Computed values

formula; symmetry; functional; result
Sn2Cu2Ag; P-6m2; r2SCAN; unit cell volume (5 atoms) 97.10 Å³
Rb2InScS4; P2/m; r2SCAN; unit cell volume (8 atoms) 199.7 Å³
Mn3Ge; Pm-3n; r2SCAN; "unit cell volume 112.1 Å³; number of formula units Z 2"
AgCuSr2; P4/mmm; r2SCAN; unit cell volume (Z = 1) 111.9 Å³
Zn2BeSTe2; Imm2; r2SCAN; unit cell volume (12 atoms) 280.9 Å³
Li6SbAsO8; P2; PBEsol; "unit cell volume 143.0 Å³; number of atoms in the cell 16"
Al2BaSeI6; P1; r²SCAN+rVV10; unit cell volume (Z = 1) 415.4 Å³
AlB4P3As2; R3m; r2SCAN; unit cell volume (hexagonal axes, 30 atoms) 422.8 Å³
TaZrP; P4/nmm; PBE; unit cell volume (6 atoms) 104.2 Å³
CaPtIn2; Cmcm; r2SCAN; unit cell volume (16 atoms) 362.7 Å³
BiPtZr6Sb; P-6; SevenNet-l3i5 (machine-learned potential); "unit cell volume 203.8 Å³; number of atoms in the cell 9"
Zr2Ti3Ge4; P21/c; SevenNet-0 (machine-learned potential); "unit cell volume 312.7 Å³; number of formula units Z 2"
ReNb8; I4/mmm; HSE06; "unit cell volume 312.6 Å³; number of atoms in the cell 18; volume per atom 17.37 Å³"
La8Cd5MgGe2; I4/mmm; SG4; "unit cell volume 895.8 Å³; number of atoms in the cell 32; volume per atom 27.99 Å³"
Co4Fe4SiGe3; P-1; PET-OMat-S (machine-learned potential); unit cell volume (24 atoms) 279.9 Å³
Pd3Ru; Pm-3m; HISS+SOC; "unit cell volume 57.90 Å³; number of atoms in the cell 4; volume per atom 14.47 Å³"
rock-salt CaTe; -; r²SCAN+D4; "unit cell volume 257.6 Å³; number of atoms in the cell 8; volume per atom 32.20 Å³"
LaSrGe4; I-4m2; PET-MAD-S 1.6 (machine-learned potential); "unit cell volume 293.2 Å³; number of formula units Z 2"
PbGe2O6; P-31m; r2SCAN; "unit cell volume (9 atoms) 97.11 Å³; volume per atom 10.79 Å³"
Al2Sc2YN5; I4mm; PET-MAD-S 1.6 (machine-learned potential); "unit cell volume 224.5 Å³; number of atoms in the cell 20"
Cu4NiRu; P4/mmm; HSE06; "unit cell volume 71.50 Å³; number of atoms in the cell 6"
spinel In2CdO4; -; r²SCAN0; "unit cell volume 761.0 Å³; number of atoms in the cell 56"
BiAgCs2Br6 double perovskite; -; SCAN; "unit cell volume 1444 Å³; number of atoms in the cell 40"
RhTiSi; Pnma; mBEEF; unit cell volume (Z = 4) 169.4 Å³